Compound, Symmetry, Method, Result
hafnium zirconium sulfide HfZrS4, #12, PBE+D3(BJ), conventional cell volume 259.8 Å³; number of formula units Z 2; volume per atom 21.65 Å³
zirconium lead oxide Zr3PbO, #63, DFT (PBEsol), conventional cell volume 363.9 Å³; number of atoms in the cell 20; volume per atom 18.19 Å³